Compound & Space group & Theory & Result \\
\hline
Mg4Pd3Cu & Pmmm & PBEsol & cell volume V (8 atoms) 123.6 Å³; volume per atom 15.45 Å³ \\
La3InB & Pm-3m & PBE & unit cell volume (5 atoms) 151.9 Å³ \\